Simulation summary

[PBEsol, harmonic] AlZnIr2 (#123), element: Zn: PBEsol first phonon gap edge ratio (upper/lower, 1 if gapless) = 1.15, phonon zero-point energy (ZPE) with the PBEsol functional = 36.3 meV atom⁻¹, vibrational entropy at 298 K (PBEsol) = 122.4 J/(mol K), average Zn vibrational frequency (PBEsol) = 202 cm⁻¹, zinc mean force constant ⟨F⟩ calculated with PBEsol = 165 N/m, PBEsol rms displacement of Zn along one axis at 0 K = 0.0376 Å
[harmonic phonons (PBEsol, with r2SCAN's Born charges)] In2BaTe4 (#97), element: Ba: PBEsol first phonon gap edge ratio (upper/lower, 1 if gapless) = 1.08, phonon zero-point energy (ZPE) with the PBEsol functional = 17.4 meV atom⁻¹, vibrational entropy at 298 K (PBEsol) = 344.4 J/(mol K), PBEsol harmonic phonon heat capacity C_V at 298 K = 170.8 J/(mol K), average Ba vibrational frequency (PBEsol) = 72 cm⁻¹
[PBEsol, harmonic] SnBeTh (#109), element: Sn: PBEsol first phonon gap edge ratio (upper/lower, 1 if gapless) = 1.1, phonon zero-point energy (ZPE) with the PBEsol functional = 38.9 meV atom⁻¹, vibrational entropy at 298 K (PBEsol) = 96.6 J/(mol K), PBEsol harmonic phonon heat capacity C_V at 298 K = 66.9 J/(mol K), average Sn vibrational frequency (PBEsol) = 139 cm⁻¹, PBEsol rms displacement of Sn along one axis at 298 K = 0.070 Å
[PBEsol, harmonic] TaNaO3 (#148): PBEsol first phonon gap edge ratio (upper/lower, 1 if gapless) = 1.06, phonon zero-point energy (ZPE) with the PBEsol functional = 64.0 meV atom⁻¹, vibrational entropy at 298 K (PBEsol) = 106.5 J/(mol K)
[PBEsol, harmonic] AgMg2Li (#225), element: Ag: PBEsol first phonon gap edge ratio (upper/lower, 1 if gapless) = 1.39, phonon zero-point energy (ZPE) with the PBEsol functional = 36.0 meV atom⁻¹, vibrational entropy at 298 K (PBEsol) = 125.2 J/(mol K), average Ag vibrational frequency (PBEsol) = 86 cm⁻¹, silver mean force constant ⟨F⟩ calculated with PBEsol = 55 N/m, PBEsol rms displacement of Ag along one axis at 0 K = 0.0452 Å
[PBEsol, harmonic] Au2LaSi2 (#139), element: Au: PBEsol first phonon gap edge ratio (upper/lower, 1 if gapless) = 1.62, phonon zero-point energy (ZPE) with the PBEsol functional = 30.1 meV atom⁻¹, vibrational entropy at 298 K (PBEsol) = 188.0 J/(mol K), average Au vibrational frequency (PBEsol) = 75 cm⁻¹, gold mean force constant ⟨F⟩ calculated with PBEsol = 84 N/m, PBEsol rms displacement of Au along one axis at 0 K = 0.0359 Å
[PBEsol, harmonic] NaCsPO3F (#11): PBEsol first phonon gap edge ratio (upper/lower, 1 if gapless) = 1.16, phonon zero-point energy (ZPE) with the PBEsol functional = 67.2 meV atom⁻¹, vibrational entropy at 298 K (PBEsol) = 196.7 J/(mol K)
[PBEsol, harmonic] Al2YGe2 (#164), element: Ge: PBEsol first phonon gap edge ratio (upper/lower, 1 if gapless) = 1.22, phonon zero-point energy (ZPE) with the PBEsol functional = 35.5 meV atom⁻¹, vibrational entropy at 298 K (PBEsol) = 154.5 J/(mol K), average Ge vibrational frequency (PBEsol) = 164 cm⁻¹, germanium mean force constant ⟨F⟩ calculated with PBEsol = 140 N/m, PBEsol rms displacement of Ge along one axis at 0 K = 0.0422 Å